Simulation summary

According to MACE-MPA-0 (machine-learned potential), Mn3As2O8 (P-1) (remark: not the ground state) has a conventional cell volume (13 atoms) of 181.1 Å³.

According to r2SCAN+rVV10, RhSbTe (P2_13) has a conventional cell volume (Z = 4) of 264.8 Å³.

According to DFT-r2SCAN, PdRuO4 (Cmmm) has a conventional cell volume (12 atoms) of 127.7 Å³.

At the DFT-PBEsol level, Co3Ge (Pm-3m) shows a conventional cell volume of 43.37 Å³ and a number of atoms in the cell of 4.